First-principles data

r2SCAN run on RbFeVSe3 (space group P2_1/m, no. 11) finished: atomic volume = 24.8 Å³/atom
r²SCAN with the coupling to phonons run on SrCoGa4 (space group Pmma, no. 51) finished: Sommerfeld coefficient γ (r2SCAN, SOC-corrected where applicable) = 7.30 mJ/(mol K²)
r²SCAN, with a core hole run on BaAu2O2 (space group I4_1/amd, no. 141) finished: mean O 1s BE (with core hole) = 529.32 eV, range of O 1s core-level binding energies across sites = 0.00 eV
r2SCAN run on Sc2FeGe2 (space group C2/m), (100) surface, ending in Ge over Sc and Ge finished: vacuum work function = 3.81 eV
r²SCAN+rVV10 run on tetragonal XeIF7(001) on a chalcopyrite CaGeN2(110) substrate finished: interface separation energy = 1.17 J/m^2, shortest nearest-neighbor distance across the interface = 1.82 Å, interface dipole barrier = 4.26 eV
PBEsol+D3(BJ) run on GaAl3PAs3 (space group Amm2) finished: calculated direct band gap = 1.219 eV
HSE06 run on Cd3ZnSSe3 (space group P3m1, no. 156), uniaxial strain ∥ [1-100]: +0.75% finished: atomic volume = 26.7 Å³/atom
r2SCAN run on BaPbAl4O8 (space group Imm2, no. 44) finished: energy separation between the two highest valence bands = 0.62 eV